When tetragonal Ti4SnSb (I4mm) is calculated with r²SCAN+DMFT at 600 K with a fixed double counting, paramagnetic, the DMFT bandgap Eg in the PM phase is 0.0 eV, the ratio of the DMFT effective mass to the band mass is 1.38, the equal-time local moment from DMFT is 1.673 μB and the DMFT local moment m_loc on long timescales is 0.32 μB. When monoclinic Pd6B (C2/c) is calculated with PBEsol+DMFT at 600 K with a fixed double counting, paramagnetic, the DMFT bandgap Eg in the PM phase is 0.0 eV, the ratio of the DMFT effective mass to the band mass is 1.10, the coefficient of the T-linear electronic heat capacity per formula unit in DMFT is 5.2 mJ/(mol K²), the largest DMFT instantaneous local moment m_inst along the spin quantisation axis is 0.71 μB and the largest long-time local moment (z component, paramagnetic DMFT) is 0.00 μB. When trigonal Ca2Mg7Tc(CN2)10 (P-3m1) (double counting: fixed, bands: pbesol, kelvin: 600) is calculated with PBEsol+DMFT at 600 K with a fixed double counting, paramagnetic, the DMFT bandgap Eg in the PM phase is 0.0 eV, the ratio of the DMFT effective mass to the band mass is 2.00, the coefficient of the T-linear electronic heat capacity per formula unit in DMFT is 25.6 mJ/(mol K²), the largest long-time local moment (z component, paramagnetic DMFT) is 0.66 μB and the largest DMFT instantaneous local moment m_inst along the spin quantisation axis is 1.46 μB. When MgMnN2 (I-42d) (double counting: following, bands: r2scan, kelvin: 600) is calculated with r²SCAN+DMFT at 600 K, paramagnetic, the DMFT bandgap Eg in the PM phase is 0.0 eV, the DMFT local moment m_loc on long timescales is 1.66 μB and the equal-time local moment from DMFT is 2.44 μB.